| crystal | space group | method | remark | result |
|---|---|---|---|---|
| SrCd | Pm-3m | DFT-PBE | - | volume of the unit cell (2 atoms) 67.72 Å³ |
| InAlN2 | P3m1 | LAK | - | unit-cell volume 53.00 Å³; number of atoms in the cell 4 |
| lithium rhenium oxide Li₅ReO₆ | C2/m | r2SCANh | - | unit-cell volume (24 atoms) 203.5 Å³; volume per atom 8.480 Å³ |
| Sn₃GeS₈ | P1 | DFT-HSE06 | - | unit-cell volume 349.6 Å³; number of atoms in the cell 12; volume per atom 29.13 Å³ |
| BaSr₃Fe₂Ti₂O₁₂ | P4/mmm | r2SCAN+U | - | volume of the unit cell 238.8 Å³; number of formula units Z 1 |
| ScGaAl2N4 | Pm | DFT-PBE | - | volume of the unit cell 94.74 Å³; number of atoms in the cell 8 |
| half-Heusler zirconium nickel tin | F-43m | PET-MAD-S 1.6 (machine-learned potential) | - | unit cell volume (Z = 4) 228.5 Å³ |
| rock-salt calcium telluride | - | DFT-r2SCAN | - | unit cell volume (Z = 4) 260.7 Å³; volume per atom 32.59 Å³ |
| intermetallic CaZnAl₄ | F-43m | mBEEF | - | unit-cell volume (24 atoms) 470.6 Å³ |
| hafnium platinum nickel germanide HfPt₂NiGe₂ | P-4m2 | DFT-PBEsol | - | cell volume V 96.05 Å³; number of atoms in the cell 6; volume per atom 16.01 Å³ |
| SnGe₂Se₂Te | Cmc2₁ | PET-MAD-S 1.6 (machine-learned potential) | - | unit cell volume (Z = 4) 680.7 Å³ |
| InGa4AsP4 | R3m | DFT-PBEsol | - | cell volume V (hexagonal axes) 649.1 Å³; number of atoms in the cell 30 |
| tantalum niobium vanadium oxide TaNb₂VO₁₀ | Amm2 | PET-OMat-S (machine-learned potential) | - | cell volume V 476.8 Å³; number of atoms in the cell 28; volume per atom 17.03 Å³ |
| titanium(III) oxide | Cc | r2SCAN+U | - | volume of the conventional unit cell 456.8 Å³; number of formula units Z 8 |
| mercury zinc selenide HgZnSe₂ | P3m1 | DFT-r2SCAN | - | cell volume V 521.4 Å³; number of formula units Z 5 |
| Al₄N₃P | P3m1 | r2SCAN+D3(BJ) | doubtful: the cell may not be fully relaxed | cell volume (Z = 2) 279.4 Å³; volume per atom 17.46 Å³ |